First-principles data

With r²SCAN, we obtain for interstitial Cu in WMoO6 (P1) (remark: may include the filling of a band) a binding energy of a single interstitial Cu atom of -1.10 eV.